We ran r2SCAN+rVV10 on monoclinic AsP (C2/m) and found that its stiffness coefficient c11 is 52.3 GPa, its stiffness coefficient c12 is 14.5 GPa, its stiffness coefficient c13 is 38.0 GPa, its stiffness coefficient c22 is 154 GPa, its stiffness coefficient c23 is 67.8 GPa and its stiffness coefficient c33 is 121 GPa.
When C16H20N10O8Zn (P-1) is calculated with r2SCAN+rVV10, the stiffness coefficient c24 is -6.9 GPa, the stiffness coefficient c25 is -1.3 GPa, the stiffness coefficient c26 is -1.5 GPa, the stiffness coefficient c34 is -3.2 GPa, the stiffness coefficient c35 is -6.0 GPa and the stiffness coefficient c36 is -2.6 GPa.
When tetragonal ZnMgCuF6 (P42nm) is calculated with r2SCAN meta-GGA (remark: elastically unstable), the stiffness coefficient c11 is 145 GPa, the stiffness coefficient c12 is 103 GPa, the stiffness coefficient c13 is 89.8 GPa, the stiffness coefficient c33 is 189 GPa, the stiffness coefficient c44 is -18.2 GPa and the stiffness coefficient c66 is 93.3 GPa.
We ran r2SCAN meta-GGA on TiVZn (P21/m) and found that its stiffness coefficient c44 is 75.0 GPa, its stiffness coefficient c55 is 64.9 GPa, its stiffness coefficient c66 is 68.1 GPa, its stiffness coefficient c15 is -5.7 GPa, its stiffness coefficient c25 is 28.3 GPa and its stiffness coefficient c35 is -25.2 GPa.